## polar orthorhombic HfO$_{2}$ [Pca2$_{1}$], Ti–vacancy complex (Ti$_{\mathrm{Hf}}$–Vac$_{\mathrm{Hf}}$)
HSE06 hybrid DFT results
remark: Ti_Hf–v_Hf(-4) may not be converged; Ti_Hf–v_Hf can rearrange into a lower defect
transition level above valence band (-2/-4): 1.97 eV
transition level below conduction band (-2/-4): 4.12 eV

## HfZrO4 [Pc], Sr on Hf's site next to Y on Zr's site, an ordered alloy
HSE06 hybrid DFT results
remark: the host may rearrange around Sr_Hf–Y_Zr(0)
transition level above valence band (0/-1): 0.82 eV
transition level below conduction band (0/-1): 4.76 eV

## alpha-quartz GeO$_{2}$, N–Y complex (N$_{\mathrm{O}}$–Y$_{\mathrm{Ge}}$)
HSE06 hybrid DFT results
remark: N_O–Y_Ge can rearrange into a lower defect
transition level above valence band (0/-1): 3.44 eV
transition level below conduction band (0/-1): 2.03 eV
transition level above valence band (-1/-2): 3.63 eV
transition level below conduction band (-1/-2): 1.83 eV

## AgZn2InS4 [I-42m], Al on Zn's site
HSE06 hybrid DFT results
transition level above valence band (+1/0): 2.15 eV
transition level below conduction band (+1/0): 0.03 eV

## MgS2O7 [P-1], C on O's site, site 2i at 0.22 0.52 0.86
r2SCAN with HSE06 band edges results
transition level above valence band (-1/-2): 6.37 eV
transition level below conduction band (-1/-2): 1.49 eV

## Ca2Sb2O7 [Imma], Co on Sb's site, site 4d at 0.25 0.25 0.75
r2SCAN with HSE06 band edges results
remark: further charges may be stable
transition level above valence band (+1/0): 0.85 eV
transition level below conduction band (+1/0): 2.93 eV
transition level above valence band (0/-1): 1.21 eV
transition level below conduction band (0/-1): 2.58 eV
transition level above valence band (-1/-2): 2.39 eV
transition level below conduction band (-1/-2): 1.39 eV

## LiSi2N3 [Cmc21], N vacancy, site 4a at 0 0.23 0.57
HSE06 hybrid DFT results
remark: further charges may be stable
transition level above valence band (+3/+1): 0.27 eV
transition level below conduction band (+3/+1): 6.24 eV
transition level above valence band (+1/0): 3.90 eV
transition level below conduction band (+1/0): 2.61 eV
transition level above valence band (0/-1): 4.30 eV
transition level below conduction band (0/-1): 2.20 eV

## HgTe [P3221], I on Te's site
r2SCAN+rVV10 with HSE06 band edges results
remark: further charges may be stable
transition level above valence band (+1/-1): 0.93 eV
transition level below conduction band (+1/-1): 0.03 eV

## F$_{6}$SrZr [Cmme], Ta dopant on a Zr site (Ta$_{\mathrm{Zr}}$)
HSE06 hybrid DFT results
transition level above valence band (+1/0): 6.59 eV
transition level below conduction band (+1/0): 2.13 eV
transition level above valence band (0/-1): 8.02 eV
transition level below conduction band (0/-1): 0.70 eV

## ZnBe2S3 [Fdd2], Zn on S's site, site 16b at 0.02 0.08 0.62
DD-RSH-CAM results
transition level above valence band (+2/+1): 2.52 eV
transition level below conduction band (+2/+1): 2.17 eV
transition level above valence band (+1/0): 2.99 eV
transition level below conduction band (+1/0): 1.70 eV
transition level above valence band (0/-1): 3.71 eV
transition level below conduction band (0/-1): 0.98 eV

## akimotoite (MgO$_{3}$Si) [R$\bar{3}$], P dopant on a Si site (P$_{\mathrm{Si}}$)
DD-RSH-CAM results
transition level above valence band (+1/-1): 7.51 eV
transition level below conduction band (+1/-1): 2.69 eV

## In4AsP3 [Amm2], C on P's site, site 4d at 0 0.25 0.62
r2SCAN+rVV10 with HSE06 band edges results
transition level above valence band (0/-1): 0.02 eV
transition level below conduction band (0/-1): 1.08 eV

## F$_{8}$SrY$_{2}$ [C2/m], F vacancy defect (Vac$_{\mathrm{F}}$), 8j, frac. coords. 0.19 0.14 0.57
DD-RSH-CAM results
remark: further charges may be stable
transition level above valence band (+1/0): 10.39 eV
transition level below conduction band (+1/0): 2.66 eV
transition level above valence band (0/-1): 10.89 eV
transition level below conduction band (0/-1): 2.17 eV

## β-Ga$_{2}$O$_{3}$ [C2/m], Fe–Mg complex (Fe$_{\mathrm{Ga}}$–Mg$_{\mathrm{Ga}}$)
r2SCAN meta-GGA results
transition level above valence band (+1/0): 0.56 eV
transition level above valence band (0/-1): 1.01 eV

## Cu$_{2}$In$_{2}$S$_{3}$Te [C2], Cu vacancy defect (Vac$_{\mathrm{Cu}}$)
r2SCAN with HSE06 band edges results
transition level above valence band (0/-1): 0.04 eV
transition level below conduction band (0/-1): 1.00 eV

## CaCuFS [P4/nmm], antisite S on the F sublattice (S$_{\mathrm{F}}$)
HSE06 hybrid DFT results
remark: further charges may be stable
transition level above valence band (0/-1): 0.11 eV
transition level below conduction band (0/-1): 2.79 eV

## C$_{6}$H$_{5}$Cu$_{2}$N$_{5}$ [P2$_{1}$/c], S dopant on a N site (S$_{\mathrm{N}}$), site multiplicity 4, Wyckoff letter e, coordinates 0.29 0.06 0.78
r2SCAN+rVV10 with HSE06 band edges results
remark: further charges may be stable
transition level above valence band (+1/0): 1.42 eV
transition level below conduction band (+1/0): 1.58 eV

## Ag2SiSe3 [P21/c], Pm on Ag's site, site 4e at 0.27 0.54 0.76
HSE06 hybrid DFT results
remark: further charges may be stable; 4f levels left out
transition level above valence band (+2/0): 1.47 eV
transition level below conduction band (+2/0): 0.21 eV

## GaInO$_{4}$Zn [R3m], Y dopant on a Zn site (Y$_{\mathrm{Zn}}$)
DD-RSH-CAM results
remark: further charges may be stable
transition level above valence band (+1/0): 4.44 eV
transition level below conduction band (+1/0): 0.03 eV

## Si-I, substitutional Ag atom (Ag$_{\mathrm{Si}}$)
HSE06 hybrid DFT results
remark: at or just beyond a band edge in HSE06
transition level above valence band (+2/+1): -0.08 eV
transition level below conduction band (+2/+1): 1.22 eV

## GaLa$_{2}$N$_{3}$ [C2/c], antisite La on the Ga sublattice (La$_{\mathrm{Ga}}$)
DD-RSH-CAM results
transition level above valence band (+1/0): 0.76 eV
transition level below conduction band (+1/0): 1.95 eV

## alpha-quartz O$_{2}$Si, Mg–Na complex (Mg$_{\mathrm{Si}}$–Na$_{\mathrm{i}}$)
HSE06 hybrid DFT results
transition level above valence band (0/-1): 2.21 eV
transition level below conduction band (0/-1): 5.58 eV

## MgCd3O4 [P-43m], In on Cd's site
HSE06 hybrid DFT results
transition level above valence band (+1/0): 1.80 eV
transition level below conduction band (+1/0): 0.03 eV

## tetragonal scheelite BiO$_{4}$V, interstitial O (O$_{\mathrm{i}}$)
HSE06 hybrid DFT results
transition level above valence band (+2/+1): 0.81 eV
transition level below conduction band (+2/+1): 2.48 eV
transition level above valence band (+1/0): 0.98 eV
transition level below conduction band (+1/0): 2.31 eV
transition level above valence band (0/-2): 1.76 eV
transition level below conduction band (0/-2): 1.53 eV